First-principles data

Mn$_{3}$Sb$_{2}$ [R-3m] | r²SCAN | mean Bader charge on manganese atoms: 0.44 e | mean Bader charge on antimony atoms: -0.66 e
VZn$_{3}$ [Cmcm] | TM (remark: doubtful: it includes the strain energy of another functional's geometry) | relative total energy (Pm-3m phase taken as zero): 117.6 meV atom⁻¹
Mg$_{5}$AuZn$_{2}$ [I4/mcm] | r²SCAN | DOS(E$_{F}$) (with SOC): 0.24 per eV per atom
CdAl4As4Se [R3m], C on As's site, site 3a at 0 0 0.85 | r²SCAN with HSE06 band edges | acceptor ionization energy (0/-): 0.09 eV | (0/-) charge transition level below the CBM: 2.15 eV
Tb$_{3}$AcS$_{6}$ [P2$_{1}$/m] | r²SCAN+rVV10 | effective mass of electrons along the crystallographic b axis: 0.41 m₀ | effective mass of electrons in the [101] direction: 0.76 m₀ | m$_{e}$* at 3° from [10−1]: 1.1 m₀
FeRh$_{2}$Ir$_{8}$ [C2/m] | r²SCAN | mean Bader charge on iron atoms: 0.87 e | mean Bader charge on rhodium atoms: 0.11 e | mean Bader charge on iridium atoms: -0.14 e
CaInNpCl$_{6}$ [P-31c] | r²SCAN+U | convex hull distance ΔE$_{hull}$: 52 meV atom⁻¹ | crystal density: 3.35 g cm⁻³
KBaTa$_{2}$O$_{6}$ [Fm-3m], neutral K self-interstitial, 30-atom cell | SG4 | electronic density of states near the Fermi level (within about 0.4 eV): 0.183 states/eV per atom
Li$_{2}$In$_{2}$SiS$_{6}$ [Cc] | r²SCAN | largest thickness-shear coupling k²: 3.0 % | thin-film piezo coefficient e31f (max.): 0.24 C m⁻² | highest piezoelectric harvester figure of merit: 0.78 GPa
Ba$_{2}$ZnRuO$_{6}$ [Fm-3m] | r²SCAN | O NQR frequency ν$_{NQR}$ (highest line): 1.36 MHz
Ca$_{6}$VO$_{8}$ [Fm-3m] | r²SCAN | computed bandgap energy: 0.81 eV
HfGe$_{2}$O$_{6}$ [C2/c], O self-interstitial, in the growth that favours it most | r²SCAN with HSE06 band edges (remark: further charges may be stable) | defect formation energy at the valence band maximum (q = +2): -0.23 eV | defect formation energy at the valence band maximum (q = +1): 1.25 eV | defect formation energy at the valence band maximum (q = 0): 2.80 eV | defect formation energy at the valence band maximum (q = -1): 6.04 eV | defect formation energy at the valence band maximum (q = -2): 9.27 eV
RhSbP [P2$_{1}$/c], free carriers (electrons) | r²SCAN + SOC (remark: The undoped crystal's own electrons and holes change the coefficient by 10 μV/K or more up to 10¹⁹ per cm³ at 600 K and up to 10²⁰ at 900 K, and the second set's often at heavier doping and lower temperature too. Those values, of which some even have their sign reversed, hang on the gap, and on giving electrons and holes the same relaxation time. r2SCAN usually makes a gap too narrow. HSE06 gives these bands a gap of 0.71 eV) | Seebeck coefficient S at T = 600 K and doping concentration 1e+18 cm⁻³: -134 μV/K | Seebeck coefficient S at T = 600 K and doping concentration 1e+19 cm⁻³: -483 μV/K | Seebeck coefficient S at T = 600 K and doping concentration 1e+20 cm⁻³: -311 μV/K | Seebeck coefficient S at T = 600 K and doping concentration 1e+21 cm⁻³: -147 μV/K
ScZrAu$_{2}$Zn$_{2}$ [P-3m1] | r²SCAN | average Bader volume of Sc: 11.2 Å³ | average Bader volume of Zr: 15.0 Å³ | average Bader volume of Au: 25.3 Å³ | average Bader volume of Zn: 14.8 Å³
SiTe2O8 [P-1], (001) surface | r²SCAN | specific surface energy: 1.50 J/m2
Ag$_{2}$BeGeSe$_{4}$ [I-4], Se antisite on the Ge site, in the growth that favours it most | r²SCAN with HSE06 band edges (remark: further charges may be stable) | formation energy (E$_{F}$ = E$_{g}$/2): 1.58 eV
C2H7N3O2 [P-1], at 1 GPa | DFT-LDA | m$_{e}$*: 2.87 m₀
SrInGe [P6$_{3}$/mmc] | r²SCAN | mean Bader charge on strontium atoms: 1.36 e | mean Bader charge on indium atoms: -0.26 e | mean Bader charge on germanium atoms: -1.11 e
TaNbMnRu [P4mm] | r²SCAN | zz component of the Ta electric-field-gradient tensor in its principal axis system: -1.35 ×10²¹ V/m² | quadrupole asymmetry parameter for tantalum: 0.00 | absolute value of eQV_zz/h at the tantalum nucleus: 104 MHz | Ta NQR frequency ν$_{NQR}$ (highest line): 22.2 MHz | zz component of the Nb electric-field-gradient tensor in its principal axis system: 0.08 ×10²¹ V/m² | quadrupole asymmetry parameter for niobium: 0.00
AsOF [P2$_{1}$] | r²SCAN+rVV10 and r²SCAN (remark: signs depend on the cell's orientation) | piezoelectric polarisation per unit strain, e$_{14}$: 0.13 C m⁻² | piezoelectric polarisation per unit strain, e$_{16}$: -0.05 C m⁻² | piezoelectric polarisation per unit strain, e$_{21}$: -0.19 C m⁻² | piezoelectric polarisation per unit strain, e$_{22}$: -0.47 C m⁻² | piezoelectric polarisation per unit strain, e$_{23}$: -0.19 C m⁻² | piezoelectric polarisation per unit strain, e$_{25}$: 0.09 C m⁻²
w-BN [P6$_{3}$mc], at 300 K | r²SCAN | 50% thermal conductivity accumulation frequency: 362 cm-1 | 90% thermal conductivity accumulation frequency: 678 cm-1
RbBaZn$_{2}$F$_{8}$ [I-4] | r²SCAN | shortest Zn–F bond length: 1.85 Å | shortest Ba–F bond length: 2.66 Å | shortest Rb–F bond length: 2.80 Å
Sb$_{4}$Se$_{3}$ [R-3m] | rev-vdW-DF2 | lowest Γ-point phonon frequency excluding acoustic modes (imaginary reported as negative): 31.96 cm-1
NiPt$_{3}$Cu$_{2}$ [P4/mmm] | r²SCAN + SOC | MAE per unit volume: -4.18 MJ/m³ | magnetocrystalline anisotropy energy: -2.1 meV per magnetic atom